Hf3Ge2 (P4/mbm) by DFT (r2SCAN) → unit cell volume 187.5 Å³, number of formula units Z 2
Ta (Im-3m) by DFT (PBEsol) → unit cell volume (2 atoms) 35.29 Å³, volume per atom 17.65 Å³